## BaO₄Sn₃ (space group P6̄2c, hexagonal)
DD-PBE0 results
calculated band gap: 2.74 eV

## CaS₄Sn₂ (space group Ama2, orthorhombic)
HSE06 hybrid DFT results
calculated band gap: 1.90 eV

## AgO₁₃Sb₅ (space group Cmcm, orthorhombic)
HSE06 hybrid DFT results
calculated band gap: 2.14 eV

## BaO₈OsP₂ (space group C2/m, monoclinic)
HSE06 hybrid DFT results
calculated band gap: 2.16 eV